DFT results

We ran r2SCAN with spin–orbit coupling on holes in Bi2O2(SO4) (space group C2/c) and found that its thermopower at 300 K for a doping level of 1e+18 cm⁻³ is 620 μV K⁻¹, its thermopower at 300 K for a doping level of 1e+19 cm⁻³ is 422 μV K⁻¹, its thermopower at 300 K for a doping level of 1e+20 cm⁻³ is 229 μV K⁻¹ and its thermopower at 300 K for a doping level of 1e+21 cm⁻³ is 67 μV K⁻¹.
When the (100) surface of MnAl2 (space group C2/c) is calculated with DFT (r2SCAN), the E_vac − E_F is 4.33 eV.